DFT results

Within r2SCAN+rVV10 with HSE06 band edges, interstitial zinc in trigonal CaZn2Sb2 (space group #164) (in the growth that favours it most) (remark: further charges may be stable) is found to have a formation energy with Fermi level in mid gap of 1.33 eV.